We ran r2SCAN+U+rVV10 on CsCuMn2Cl8 (space group P-3) and found that its effective mass of electrons in the (001) plane is 2.6 m₀ and its electron effective mass along c is 2.4 m₀.

When Fe2O2(TeO3) (space group P21/c) is calculated with r2SCAN+U, the effective mass of electrons along the crystallographic b axis is 4.0 m₀ and the effective mass of electrons along the crystallographic a axis is 9.9 m₀.

We ran r2SCAN meta-GGA on Ra3CdGe2O8 (space group P-3m1) and found that its effective mass of electrons in the (001) plane is 0.32 m₀ and its electron effective mass along c is 0.34 m₀.

When Cs2TcOF5 (space group I4mm) is calculated with r2SCAN meta-GGA, the effective mass of electrons in the (001) plane is 7.5 m₀ and the electron effective mass along c is 11 m₀.

We ran r2SCAN+rVV10 on C10H10CaO8S2 (space group P-1) and found that its electron effective mass at 9° from the b axis is 1.0 m₀ and its effective mass of electrons at an angle of 11° to the normal of the (100) plane is 3.9 m₀.

We ran r2SCAN+rVV10 on K2TbYTe4 (space group P2/m) and found that its effective mass of electrons along the crystallographic b axis is 0.42 m₀, its effective electron mass at 2° to the a direction is 0.43 m₀ and its electron mass 2° off the ab-plane normal is 0.74 m₀.

We ran r2SCAN meta-GGA on CsInSiO4 (space group Imm2) and found that its effective mass of electrons along the crystallographic a axis is 0.49 m₀, its effective mass of electrons along the crystallographic b axis is 0.51 m₀ and its electron effective mass along c is 0.52 m₀.

We ran r2SCAN+rVV10 on LaBi3Se6 (space group P21/m) and found that its electron mass 6° off the ab-plane normal is 1.6 m₀ and its m_e* perpendicular to that axis is 0.54 m₀.

We ran r2SCAN meta-GGA on KLiU2S5 (space group I4/mcm) and found that its effective mass of electrons in the (001) plane is 6.9 m₀ and its electron effective mass along c is 49 m₀.

When Sr3TiMo2O9 (space group C2) is calculated with r2SCAN+U, the effective electron mass m*_e (∥ [101]) is 1.5 m₀, the electron effective mass along a direction 20° from [10−1] is 5.6 m₀ and the effective mass of electrons along the crystallographic b axis is 7.1 m₀.

When MnSeO3 (space group P21/c) is calculated with r2SCAN+U, the electron effective mass along a direction 23° from [10−1] is 3.4 m₀, the effective mass of electrons along the crystallographic b axis is 4.1 m₀ and the electron effective mass along a direction 26° from [101] is 6.3 m₀.

We ran r2SCAN meta-GGA on Ag3InF6 (space group P21/c) and found that its effective mass of electrons along the crystallographic b axis is 0.44 m₀, its effective mass of electrons at an angle of 16° to the normal of the (100) plane is 0.45 m₀ and its effective mass of electrons at an angle of 16° to the crystallographic c axis is 0.49 m₀.